Q: What does HSE06 with spin–orbit coupling give for electrons in MgNb2O4 (space group Pbcm)?
A: The thermoelectric power at 900 K and a carrier density of 1e+18 cm⁻³ is -764 uV/K, the thermoelectric power at 900 K and a carrier density of 1e+19 cm⁻³ is -566 uV/K, the thermoelectric power at 900 K and a carrier density of 1e+20 cm⁻³ is -368 uV/K and the thermoelectric power at 900 K and a carrier density of 1e+21 cm⁻³ is -176 uV/K.

Task: estimate the r²SCAN with spin–orbit coupling result for negative charge carriers (e⁻) in K$_2$CuVS$_4$ (space group Fddd) (remark: The undoped crystal's own electrons and holes change the coefficient by 10 μV/K or more up to 10¹⁸ per cm³ at 900 K, and the second set's often at heavier doping and lower temperature too. Those values hang on the gap, and on giving electrons and holes the same relaxation time. r2SCAN usually makes a gap too narrow. HSE06 gives these bands a gap of 2.29 eV).
Answer: thermoelectric power at 900 K and a carrier density of 1e+18 cm⁻³ -726 uV/K, thermoelectric power at 900 K and a carrier density of 1e+19 cm⁻³ -585 uV/K, thermoelectric power at 900 K and a carrier density of 1e+20 cm⁻³ -387 uV/K and thermoelectric power at 900 K and a carrier density of 1e+21 cm⁻³ -191 uV/K

Q: What does r²SCAN with spin–orbit coupling give for valence-band holes in Tl$_3$SbS$_4$ (space group P$\bar{1}$)?
A: The thermoelectric power at 900 K and a carrier density of 1e+18 cm⁻³ is 707 uV/K, the thermoelectric power at 900 K and a carrier density of 1e+19 cm⁻³ is 510 uV/K, the thermoelectric power at 900 K and a carrier density of 1e+20 cm⁻³ is 312 uV/K and the thermoelectric power at 900 K and a carrier density of 1e+21 cm⁻³ is 123 uV/K.

Q: What does r²SCAN with spin–orbit coupling give for holes in HfTiS4 (space group C2/m) (remark: The undoped crystal's own electrons and holes change the coefficient by 10 μV/K or more up to 10¹⁸ per cm³ at 600 K and up to 10¹⁹ at 900 K, and the second set's often at heavier doping and lower temperature too. Those values hang on the gap, and on giving electrons and holes the same relaxation time. r2SCAN usually makes a gap too narrow. HSE06 gives these bands a gap of 1.09 eV)?
A: The thermoelectric power at 900 K and a carrier density of 1e+18 cm⁻³ is 97 uV/K, the thermoelectric power at 900 K and a carrier density of 1e+19 cm⁻³ is 232 uV/K, the thermoelectric power at 900 K and a carrier density of 1e+20 cm⁻³ is 305 uV/K and the thermoelectric power at 900 K and a carrier density of 1e+21 cm⁻³ is 134 uV/K.

Q: What does HSE06 with spin–orbit coupling give for valence-band holes in YAg$_3$Se$_3$ (space group R$\bar{3}$)?
A: The thermoelectric power at 900 K and a carrier density of 1e+18 cm⁻³ is 694 uV/K, the thermoelectric power at 900 K and a carrier density of 1e+19 cm⁻³ is 496 uV/K, the thermoelectric power at 900 K and a carrier density of 1e+20 cm⁻³ is 301 uV/K and the thermoelectric power at 900 K and a carrier density of 1e+21 cm⁻³ is 120 uV/K.

Task: estimate the r²SCAN with spin–orbit coupling result for negative charge carriers (e⁻) in La$_2$CrO$_6$ (space group C2/c) (remark: The electrons are so heavy that they may hop rather than move in bands, which the calculation assumes).
Answer: thermoelectric power at 900 K and a carrier density of 1e+18 cm⁻³ -900 uV/K, thermoelectric power at 900 K and a carrier density of 1e+19 cm⁻³ -702 uV/K, thermoelectric power at 900 K and a carrier density of 1e+20 cm⁻³ -503 uV/K and thermoelectric power at 900 K and a carrier density of 1e+21 cm⁻³ -304 uV/K

Task: estimate the HSE06 with spin–orbit coupling result for negative charge carriers (e⁻) in Cu$_2$CdSiSe$_2$S$_2$ (space group Fmm2).
Answer: thermoelectric power at 900 K and a carrier density of 1e+18 cm⁻³ -433 uV/K, thermoelectric power at 900 K and a carrier density of 1e+19 cm⁻³ -242 uV/K and thermoelectric power at 900 K and a carrier density of 1e+20 cm⁻³ -100 uV/K

Task: estimate the HSE06 result for negative charge carriers (e⁻) in half-Heusler HoPdBi.
Answer: thermoelectric power at 900 K and a carrier density of 1e+18 cm⁻³ 27 uV/K, thermoelectric power at 900 K and a carrier density of 1e+19 cm⁻³ -39 uV/K, thermoelectric power at 900 K and a carrier density of 1e+20 cm⁻³ -254 uV/K and thermoelectric power at 900 K and a carrier density of 1e+21 cm⁻³ -122 uV/K

Q: What does HSE06 with spin–orbit coupling give for valence-band holes in calcium pyrophosphate (Ca$_2$P$_2$O$_7$) (space group P2$_1$/c) (remark: The holes are so heavy that they may hop rather than move in bands, which the calculation assumes)?
A: The thermoelectric power at 900 K and a carrier density of 1e+18 cm⁻³ is 839 uV/K, the thermoelectric power at 900 K and a carrier density of 1e+19 cm⁻³ is 641 uV/K, the thermoelectric power at 900 K and a carrier density of 1e+20 cm⁻³ is 442 uV/K and the thermoelectric power at 900 K and a carrier density of 1e+21 cm⁻³ is 243 uV/K.

Task: estimate the HSE06 with spin–orbit coupling result for holes in corundum-type Mg4Ta2O9 (space group P-3c1).
Answer: thermoelectric power at 900 K and a carrier density of 1e+18 cm⁻³ 822 uV/K, thermoelectric power at 900 K and a carrier density of 1e+19 cm⁻³ 624 uV/K, thermoelectric power at 900 K and a carrier density of 1e+20 cm⁻³ 426 uV/K and thermoelectric power at 900 K and a carrier density of 1e+21 cm⁻³ 230 uV/K

Task: estimate the r²SCAN with spin–orbit coupling result for negative charge carriers (e⁻) in Na$_2$HgPb (space group F$\bar{4}$3m) (remark: The undoped crystal's own electrons and holes change the coefficient by 10 μV/K or more up to 10²⁰ per cm³ at 300 K, up to 10²¹ at 600 K and up to 10²¹ at 900 K, and the second set's often at heavier doping and lower temperature too. Those values hang on the overlap, and on giving electrons and holes the same relaxation time. r2SCAN can close a real gap. HSE06 gives these bands no gap).
Answer: thermoelectric power at 900 K and a carrier density of 1e+18 cm⁻³ -47 uV/K, thermoelectric power at 900 K and a carrier density of 1e+19 cm⁻³ -48 uV/K, thermoelectric power at 900 K and a carrier density of 1e+20 cm⁻³ -51 uV/K and thermoelectric power at 900 K and a carrier density of 1e+21 cm⁻³ -67 uV/K

Q: What does HSE06 with spin–orbit coupling give for negative charge carriers (e⁻) in ordered ZrSb$_{0.5}$P$_{0.5}$ (space group P6$_3$/mmc)?
A: The thermoelectric power at 900 K and a carrier density of 1e+18 cm⁻³ is -22 uV/K, the thermoelectric power at 900 K and a carrier density of 1e+19 cm⁻³ is -22 uV/K, the thermoelectric power at 900 K and a carrier density of 1e+20 cm⁻³ is -25 uV/K and the thermoelectric power at 900 K and a carrier density of 1e+21 cm⁻³ is -37 uV/K.

Q: What does r²SCAN with spin–orbit coupling give for negative charge carriers (e⁻) in TeSe$_2$ (space group C2) (remark: The undoped crystal's own electrons and holes change the coefficient by 10 μV/K or more up to 10¹⁹ per cm³ at 900 K, and the second set's often at heavier doping and lower temperature too. Those values hang on the gap, and on giving electrons and holes the same relaxation time. r2SCAN usually makes a gap too narrow. HSE06 gives these bands a gap of 1.05 eV)?
A: The thermoelectric power at 900 K and a carrier density of 1e+18 cm⁻³ is -175 uV/K, the thermoelectric power at 900 K and a carrier density of 1e+19 cm⁻³ is -378 uV/K, the thermoelectric power at 900 K and a carrier density of 1e+20 cm⁻³ is -237 uV/K and the thermoelectric power at 900 K and a carrier density of 1e+21 cm⁻³ is -142 uV/K.

Task: estimate the HSE06 with spin–orbit coupling result for electrons in Rb2NiF6 (space group Fm-3m).
Answer: thermoelectric power at 900 K and a carrier density of 1e+18 cm⁻³ -826 uV/K, thermoelectric power at 900 K and a carrier density of 1e+19 cm⁻³ -627 uV/K, thermoelectric power at 900 K and a carrier density of 1e+20 cm⁻³ -429 uV/K and thermoelectric power at 900 K and a carrier density of 1e+21 cm⁻³ -229 uV/K

Q: What does HSE06 with spin–orbit coupling give for negative charge carriers (e⁻) in SrAu$_2$SnS$_4$ (space group I222)?
A: The thermoelectric power at 900 K and a carrier density of 1e+18 cm⁻³ is -526 uV/K, the thermoelectric power at 900 K and a carrier density of 1e+19 cm⁻³ is -330 uV/K, the thermoelectric power at 900 K and a carrier density of 1e+20 cm⁻³ is -153 uV/K and the thermoelectric power at 900 K and a carrier density of 1e+21 cm⁻³ is -62 uV/K.

Q: What does r²SCAN with spin–orbit coupling give for valence-band holes in apatite calcium fluoride phosphate (remark: The holes are so heavy that they may hop rather than move in bands, which the calculation assumes)?
A: The thermoelectric power at 900 K and a carrier density of 1e+18 cm⁻³ is 849 uV/K, the thermoelectric power at 900 K and a carrier density of 1e+19 cm⁻³ is 651 uV/K, the thermoelectric power at 900 K and a carrier density of 1e+20 cm⁻³ is 453 uV/K and the thermoelectric power at 900 K and a carrier density of 1e+21 cm⁻³ is 256 uV/K.

Task: estimate the r²SCAN with spin–orbit coupling result for valence-band holes in SrYAgS$_3$ (space group C2/m).
Answer: thermoelectric power at 900 K and a carrier density of 1e+18 cm⁻³ 609 uV/K, thermoelectric power at 900 K and a carrier density of 1e+19 cm⁻³ 418 uV/K, thermoelectric power at 900 K and a carrier density of 1e+20 cm⁻³ 220 uV/K and thermoelectric power at 900 K and a carrier density of 1e+21 cm⁻³ 44 uV/K

Q: What does HSE06 with spin–orbit coupling give for negative charge carriers (e⁻) in anti-Ruddlesden-Popper Ca$_4$Sb$_2$O?
A: The thermoelectric power at 900 K and a carrier density of 1e+18 cm⁻³ is -495 uV/K, the thermoelectric power at 900 K and a carrier density of 1e+19 cm⁻³ is -301 uV/K and the thermoelectric power at 900 K and a carrier density of 1e+20 cm⁻³ is -138 uV/K.

Task: estimate the r²SCAN with spin–orbit coupling result for negative charge carriers (e⁻) in Zn$_2$AlAsO$_6$ (space group C2/c).
Answer: thermoelectric power at 900 K and a carrier density of 1e+18 cm⁻³ -491 uV/K, thermoelectric power at 900 K and a carrier density of 1e+19 cm⁻³ -296 uV/K and thermoelectric power at 900 K and a carrier density of 1e+20 cm⁻³ -124 uV/K

Task: estimate the HSE06 with spin–orbit coupling result for electrons in Cu4HfTe4 (space group I-42m).
Answer: thermoelectric power at 900 K and a carrier density of 1e+18 cm⁻³ -711 uV/K, thermoelectric power at 900 K and a carrier density of 1e+19 cm⁻³ -513 uV/K, thermoelectric power at 900 K and a carrier density of 1e+20 cm⁻³ -317 uV/K and thermoelectric power at 900 K and a carrier density of 1e+21 cm⁻³ -136 uV/K

Task: estimate the r²SCAN with spin–orbit coupling result for valence-band holes in rubidium hexacyanocobaltate(III) (Rb$_3$Co(CN)$_6$) (space group P2$_1$/c) (remark: The holes are so heavy that they may hop rather than move in bands, which the calculation assumes).
Answer: thermoelectric power at 900 K and a carrier density of 1e+18 cm⁻³ 843 uV/K, thermoelectric power at 900 K and a carrier density of 1e+19 cm⁻³ 645 uV/K, thermoelectric power at 900 K and a carrier density of 1e+20 cm⁻³ 446 uV/K and thermoelectric power at 900 K and a carrier density of 1e+21 cm⁻³ 247 uV/K

Q: What does r²SCAN with spin–orbit coupling give for valence-band holes in SrTi(PO$_4$)$_2$ (space group C2/c)?
A: The thermoelectric power at 900 K and a carrier density of 1e+18 cm⁻³ is 842 uV/K, the thermoelectric power at 900 K and a carrier density of 1e+19 cm⁻³ is 643 uV/K, the thermoelectric power at 900 K and a carrier density of 1e+20 cm⁻³ is 445 uV/K and the thermoelectric power at 900 K and a carrier density of 1e+21 cm⁻³ is 245 uV/K.

Task: estimate the r²SCAN with spin–orbit coupling result for holes in Li4Be3(PO4)3Cl (space group P-43n) (remark: The holes are so heavy that they may hop rather than move in bands, which the calculation assumes).
Answer: thermoelectric power at 900 K and a carrier density of 1e+18 cm⁻³ 894 uV/K, thermoelectric power at 900 K and a carrier density of 1e+19 cm⁻³ 696 uV/K, thermoelectric power at 900 K and a carrier density of 1e+20 cm⁻³ 497 uV/K and thermoelectric power at 900 K and a carrier density of 1e+21 cm⁻³ 297 uV/K

Task: estimate the r²SCAN with spin–orbit coupling result for electrons in Ca2SnO4 (space group Cmce).
Answer: thermoelectric power at 900 K and a carrier density of 1e+18 cm⁻³ -532 uV/K, thermoelectric power at 900 K and a carrier density of 1e+19 cm⁻³ -336 uV/K and thermoelectric power at 900 K and a carrier density of 1e+20 cm⁻³ -155 uV/K

Task: estimate the HSE06 with spin–orbit coupling result for electrons in Ge3As2Te6 (space group R3m).
Answer: thermoelectric power at 900 K and a carrier density of 1e+18 cm⁻³ 22 uV/K

Q: What does r²SCAN with spin–orbit coupling give for electrons in MgMoTeO6 (space group P21212)?
A: The thermoelectric power at 900 K and a carrier density of 1e+18 cm⁻³ is -785 uV/K, the thermoelectric power at 900 K and a carrier density of 1e+19 cm⁻³ is -586 uV/K, the thermoelectric power at 900 K and a carrier density of 1e+20 cm⁻³ is -388 uV/K and the thermoelectric power at 900 K and a carrier density of 1e+21 cm⁻³ is -194 uV/K.

Q: What does HSE06 with spin–orbit coupling give for negative charge carriers (e⁻) in Ba$_2$SrB$_6$O$_{12}$ (space group R$\bar{3}$c)?
A: The thermoelectric power at 900 K and a carrier density of 1e+18 cm⁻³ is -566 uV/K, the thermoelectric power at 900 K and a carrier density of 1e+19 cm⁻³ is -368 uV/K and the thermoelectric power at 900 K and a carrier density of 1e+20 cm⁻³ is -181 uV/K.

Q: What does HSE06 with spin–orbit coupling give for negative charge carriers (e⁻) in GeB$_3$ (space group Imma)?
A: The thermoelectric power at 900 K and a carrier density of 1e+18 cm⁻³ is -660 uV/K, the thermoelectric power at 900 K and a carrier density of 1e+19 cm⁻³ is -462 uV/K, the thermoelectric power at 900 K and a carrier density of 1e+20 cm⁻³ is -266 uV/K and the thermoelectric power at 900 K and a carrier density of 1e+21 cm⁻³ is -83 uV/K.

Task: estimate the HSE06 with spin–orbit coupling result for negative charge carriers (e⁻) in SnSb$_2$Te$_4$ (space group R$\bar{3}$m).
Answer: thermoelectric power at 900 K and a carrier density of 1e+18 cm⁻³ 70 uV/K, thermoelectric power at 900 K and a carrier density of 1e+19 cm⁻³ -52 uV/K, thermoelectric power at 900 K and a carrier density of 1e+20 cm⁻³ -183 uV/K and thermoelectric power at 900 K and a carrier density of 1e+21 cm⁻³ -132 uV/K

Q: What does HSE06 with spin–orbit coupling give for valence-band holes in germanium disulfide (GeS$_2$) (space group I$\bar{4}$2d)?
A: The thermoelectric power at 900 K and a carrier density of 1e+18 cm⁻³ is 807 uV/K, the thermoelectric power at 900 K and a carrier density of 1e+19 cm⁻³ is 609 uV/K, the thermoelectric power at 900 K and a carrier density of 1e+20 cm⁻³ is 412 uV/K and the thermoelectric power at 900 K and a carrier density of 1e+21 cm⁻³ is 222 uV/K.

Task: estimate the HSE06 with spin–orbit coupling result for negative charge carriers (e⁻) in Sb$_2$Te$_2$S (space group R$\bar{3}$m).
Answer: thermoelectric power at 900 K and a carrier density of 1e+18 cm⁻³ -73 uV/K, thermoelectric power at 900 K and a carrier density of 1e+19 cm⁻³ -206 uV/K and thermoelectric power at 900 K and a carrier density of 1e+20 cm⁻³ -142 uV/K

Q: What does HSE06 with spin–orbit coupling give for negative charge carriers (e⁻) in TiP$_2$O$_6$F$_2$ (space group P$\bar{3}$m1)?
A: The thermoelectric power at 900 K and a carrier density of 1e+18 cm⁻³ is -785 uV/K, the thermoelectric power at 900 K and a carrier density of 1e+19 cm⁻³ is -587 uV/K, the thermoelectric power at 900 K and a carrier density of 1e+20 cm⁻³ is -391 uV/K and the thermoelectric power at 900 K and a carrier density of 1e+21 cm⁻³ is -214 uV/K.